Calculated properties

In3GaN4 in Cm was studied in derived from DFT (r²SCAN), where its starting DFT (r2SCAN) gap for G0W0 equals 0.37 eV.